{"formula": "orthorhombic Mn2S4Sn", "sg": "Cmmm", "xc": "r2SCAN", "b-axis electron effective mass [m₀]": 0.38, "electron effective mass along c [m₀]": 0.48, "electron effective mass along a [m₀]": 0.60}
{"formula": "rhombohedral ordered Ga0.25Al1.75O3", "sg": "R-3", "xc": "r2SCAN", "mean coefficient of linear thermal expansion at 100 K [ppm/K]": 1.0, "mean coefficient of linear thermal expansion at 200 K [ppm/K]": 3.8, "mean coefficient of linear thermal expansion at 300 K [ppm/K]": 5.7, "mean coefficient of linear thermal expansion at 400 K [ppm/K]": 6.8, "mean coefficient of linear thermal expansion at 500 K [ppm/K]": 7.5, "mean coefficient of linear thermal expansion at 700 K [ppm/K]": 8.1}
{"formula": "cubic GaMgZn4", "sg": "F-43m", "xc": "r2SCAN", "Vzz(Mg) [×10²¹ V/m²]": 0.00, "Vzz(Zn) [×10²¹ V/m²]": -2.60, "electric field gradient asymmetry η at the zinc nucleus": 0.00, "magnitude of CQ(Zn) [MHz]": 7.68, "Zn NQR frequency ν_NQR (highest line) [MHz]": 2.30, "Vzz(Ga) [×10²¹ V/m²]": 0.00}
{"formula": "tetragonal Bi4O3Sr10", "sg": "I4/mmm", "case": "(101) surface plane, Sr termination above Bi", "xc": "r2SCAN+rVV10", "work function φ [eV]": 2.48}